Calculated properties

Within DFT (r2SCAN), Ge3 Mn1 Rh4 Y2 (P-4m2, tetragonal) is found to have a cell volume (Z = 1) of 175.0 Å³.